Computed values

Q: What does BEEF-vdW give for Zr4S5Te3 (space group P3m1)?
A: The conventional cell volume is 332.5 Å³ and the number of atoms in the cell is 12.

Task: estimate the BEEF-vdW result for CuSnBi (space group I4mm).
Answer: cell volume V (Z = 2) 147.9 Å³ and volume per atom 24.66 Å³

Task: estimate the r²SCAN+SOC result for Ta2MoPd (space group P4/mmm).
Answer: cell volume 66.32 Å³, number of formula units Z 1 and volume per atom 16.58 Å³

Q: What does DFT (PBEsol) give for Al4SiO8 (space group C2/m)?
A: The unit cell volume (Z = 2) is 249.0 Å³.

Q: What does HSE06+D3 give for TmAgS2 (space group I4_1md)?
A: The unit-cell volume is 325.1 Å³ and the number of atoms in the cell is 16.

Q: What does DFT-LDA give for Mg2LaAs2 (space group P-3m1)?
A: The cell volume (Z = 1) is 114.6 Å³.

Task: estimate the DFT (PBE) result for CsCl-type MgAu.
Answer: conventional cell volume 36.25 Å³, number of atoms in the cell 2 and volume per atom 18.12 Å³

Task: estimate the DFT (PBE) result for hcp Rh.
Answer: unit-cell volume 28.18 Å³ and number of atoms in the cell 2

Task: estimate the r2SCAN meta-GGA result for Rb2BiF5 (space group Cmcm).
Answer: unit cell volume (Z = 4) 616.3 Å³

Q: What does r²SCAN+rVV10 give for CsAgBeCl4 (space group P2_1/m)?
A: The cell volume is 350.3 Å³ and the number of formula units Z is 2.

Q: What does DFT (PBEsol) give for CdZnAl3InO8 (space group Cm)?
A: The volume of the conventional unit cell is 304.3 Å³, the number of formula units Z is 2 and the volume per atom is 10.87 Å³.

Task: estimate the r2SCAN meta-GGA result for La3Zn4In7 (space group C2/m).
Answer: unit cell volume (Z = 2) 669.2 Å³

Task: estimate the r2SCAN meta-GGA result for AgCuAlInTe4 (space group I-4).
Answer: volume of the unit cell 487.2 Å³ and number of atoms in the cell 16

Task: estimate the DFT (PBEsol) result for ZrP2 (space group Pnma).
Answer: cell volume V 194.6 Å³ and number of atoms in the cell 12

Task: estimate the r2SCAN meta-GGA result for Na5Mg4Au5Sc2Sn4O20 (space group P-1).
Answer: conventional cell volume (40 atoms) 496.8 Å³ and volume per atom 12.42 Å³

Task: estimate the r2SCAN meta-GGA result for NiCu5Al2 (space group P4/mmm).
Answer: cell volume V 94.72 Å³, number of atoms in the cell 8 and volume per atom 11.84 Å³

Q: What does r2SCAN meta-GGA give for Nb6RuIr5 (space group C2/m)?
A: The unit cell volume is 380.2 Å³ and the number of atoms in the cell is 24.

Q: What does r²SCAN+D3(BJ) give for C10H5ClF2As2OS (space group P-1)?
A: The volume of the conventional unit cell (Z = 2) is 605.0 Å³.

Task: estimate the LAK result for Sn2ScTaO6 (space group Fm-3m).
Answer: unit cell volume 549.7 Å³ and number of formula units Z 4

Task: estimate the r2SCAN meta-GGA result for EuPt2H6 (space group P4/mmm).
Answer: volume of the conventional unit cell 95.13 Å³, number of formula units Z 1 and volume per atom 10.57 Å³

Task: estimate the DFT (PBE) result for TiTaNb4N6 (space group P3m1).
Answer: unit-cell volume 127.2 Å³ and number of formula units Z 1

Task: estimate the MACE-MPA-0 (machine-learned potential) result for Cs6O2ClBr (space group Cmmm).
Answer: volume of the unit cell 766.8 Å³ and number of formula units Z 2

Q: What does r2SCAN meta-GGA give for VCr3Se3S3 (space group P1) (remark: not the ground state)?
A: The conventional cell volume is 189.9 Å³ and the number of formula units Z is 1.

Task: estimate the DFT (PBE) result for hcp Ag (space group P63/mmc).
Answer: unit cell volume 35.68 Å³ and number of atoms in the cell 2

Task: estimate the r²SCAN+rVV10 result for SrNiSb (space group P-6m2).
Answer: unit-cell volume 74.82 Å³ and number of formula units Z 1

Q: What does SevenNet-0 (machine-learned potential) give for LaNi2SnP (space group P4/nmm)?
A: The cell volume V (Z = 2) is 182.8 Å³.

Task: estimate the r2SCAN meta-GGA result for W2ReRh3 (space group P2_1/m).
Answer: unit-cell volume (Z = 2) 172.9 Å³

Task: estimate the r2SCAN meta-GGA result for Be8Hf3Zr (space group Fmmm).
Answer: cell volume 633.7 Å³ and number of atoms in the cell 48

Task: estimate the DFT (PBEsol) result for La4SnPb3O4 (space group I4mm).
Answer: cell volume V (24 atoms) 558.9 Å³

Task: estimate the DFT (PBEsol) result for CdZnSe2 (space group R-3m).
Answer: conventional cell volume (hexagonal axes) 242.4 Å³ and number of atoms in the cell 12

Task: estimate the EAM (force field) result for Zr6AuAg (space group I4/mmm).
Answer: unit cell volume (Z = 2) 354.8 Å³ and volume per atom 22.18 Å³

Task: estimate the r2SCAN meta-GGA result for ZrAg5 (space group Cmmm).
Answer: unit cell volume 218.5 Å³ and number of atoms in the cell 12